crystal  space group  method  result
Co2Zn3O5  P-1  PBE+U  volume of the unit cell 100.8 Å³; number of atoms in the cell 10; volume per atom 10.08 Å³
Hg3ZnSTe3  R3m  PBEsol  volume of the unit cell (hexagonal axes) 726.0 Å³; number of formula units Z 3; volume per atom 30.25 Å³
Li2MgZnBi2  #115  LDA  volume of the unit cell 139.7 Å³; number of formula units Z 1
CrMn2Fe  Fm-3m  MEAM (force field)  unit cell volume 193.9 Å³; number of atoms in the cell 16; volume per atom 12.12 Å³
fluorite-type nickel disilicide  -  GFN1-xTB (tight binding)  cell volume V 179.7 Å³; number of formula units Z 4; volume per atom 14.97 Å³
Ca3Bi2Te6  #10  r2SCAN+rVV10  unit cell volume 379.7 Å³; number of atoms in the cell 11; volume per atom 34.52 Å³
TiMn6Ge6  #191  PBE  unit cell volume 181.7 Å³; number of formula units Z 1
SrPdGe  #109  r²SCAN  unit cell volume 288.6 Å³; number of formula units Z 4
Fe2CoMn  #123  PBEsol  volume of the unit cell (Z = 1) 43.30 Å³
Hf2SnN MAX phase  -  PBEsol  volume of the unit cell (8 atoms) 130.4 Å³
otavite (cadmium carbonate)  #167  r²SCAN  unit-cell volume (hexagonal axes, 30 atoms) 345.0 Å³
MnGa3  #221  r²SCAN  volume of the conventional unit cell (Z = 1) 62.92 Å³; volume per atom 15.73 Å³
CdHg3Se2S2  #35  Stillinger-Weber (force field)  unit-cell volume (16 atoms) 423.9 Å³; volume per atom 26.49 Å³
NiInSn  #216  HSE06  volume of the conventional unit cell 232.9 Å³; number of atoms in the cell 12
Rb2Se5  #12  PET-MAD-S 1.6 (machine-learned potential)  cell volume V 443.5 Å³; number of formula units Z 2
CeCoC2  #38  r²SCAN  volume of the conventional unit cell (8 atoms) 101.8 Å³; volume per atom 12.73 Å³
rhombohedral silver tantalate  #161  LAK  cell volume V (hexagonal axes) 374.4 Å³; number of atoms in the cell 30
KCr24S36  #164  r²SCAN  volume of the conventional unit cell (61 atoms) 1252 Å³
zinc-blende indium(III) arsenide  -  GFN1-xTB (tight binding)  cell volume (8 atoms) 225.2 Å³
CsKSn2O3  #5  r2SCAN+rVV10  cell volume V 649.9 Å³; number of formula units Z 4; volume per atom 23.21 Å³
BaUSi2O8  Cmcm  r²SCAN  volume of the unit cell 715.7 Å³; number of formula units Z 4; volume per atom 14.91 Å³
LuI3  R-3c  r²SCAN  unit cell volume (hexagonal axes, 24 atoms) 970.1 Å³; volume per atom 40.42 Å³
Am4Cm6O19  #8  r²SCAN  cell volume (58 atoms) 798.7 Å³
SnGe2Si2  #8  LDA  unit-cell volume 455.9 Å³; number of formula units Z 4